Computed values

r2SCAN, with independent particles gives Cs5K4Au (I4/mmm) a film's extinction coefficient k at 193 nm of 0.25 and a film's refractive index n at 193 nm of 0.91. r2SCAN, with independent particles gives Al5 Mn3 (I4/mmm) a film's extinction coefficient k at 193 nm of 2.56 and a film's refractive index n at 193 nm of 1.21. r2SCAN, with independent particles gives Ag1 Rh1 Te4 (P2/m) a film's extinction coefficient k at 193 nm of 1.53 and a film's refractive index n at 193 nm of 1.61. r2SCAN, with independent particles gives GdFe5Si3 (P4/mmm) a film's extinction coefficient k at 193 nm of 1.87, a film's refractive index n at 193 nm of 2.01 and a thickness for an optical density of 3 at 193 nm of 57 nm.